Calculated properties

Within DFT (r2SCAN), cubic Laves phase YCo₂ is found to have a magnetic moment per formula unit of 2.00 μB.